Computed values

YCsGeS3 (space group #11)
functional: r2SCAN+rVV10
b-axis hole mass mh,b: 0.40 m_0
hole effective mass along [101]: 1.7 m_0
m*h (14° off [10−1]): 47 m_0

Ho2PmK3Se6 (space group #12)
functional: r2SCAN+rVV10
hole effective mass along [100]: 0.51 m_0
b-axis hole mass mh,b: 0.51 m_0
effective mass of holes along c*: 2.9 m_0

Ag5LiCl6 (space group #12)
functional: r²SCAN
m*h (11° off [101]): 1.1 m_0
m*h (12° off [10−1]): 1.4 m_0
b-axis hole mass mh,b: 2.7 m_0

Mn2MgF6 (space group #136)
functional: r2SCAN+U
hole effective mass mh* in the (001) plane: 2.9 m_0
hole effective mass along c: 30 m_0

C9H10N4O3 (space group #2)
functional: r2SCAN+rVV10
hole effective mass along [100]: 2.6 m_0

NOBr (space group #14)
functional: r2SCAN+rVV10
hole mass 7° off the ab-plane normal: 1.3 m_0
b-axis hole mass mh,b: 2.7 m_0
hole effective mass at 7° from the a axis: 4.9 m_0

CsInC2O6 (space group #148)
functional: r²SCAN
hole effective mass mh* in the (001) plane: 4.7 m_0
hole effective mass along c: 50 m_0

Li2BaBe4O6 (space group P4/ncc)
functional: r²SCAN
hole effective mass mh* in the (001) plane: 5.3 m_0
hole effective mass along c: 1.9 m_0

InCoRbF6 (space group #15)
functional: r2SCAN+U
hole effective mass along c: 3.2 m_0
b-axis hole mass mh,b: 46 m_0

Bi6VO16P2 (space group #5)
functional: r2SCAN+U
b-axis hole mass mh,b: 4.5 m_0
hole effective mass along c: 14 m_0

SnNiAc2O6 (space group #14)
functional: r2SCAN+U
effective mass of holes along c*: 0.75 m_0
hole effective mass along [100]: 1.4 m_0
b-axis hole mass mh,b: 1.4 m_0

BaSnF4 (space group P4/nmm)
functional: r2SCAN+rVV10
hole effective mass mh* in the (001) plane: 1.7 m_0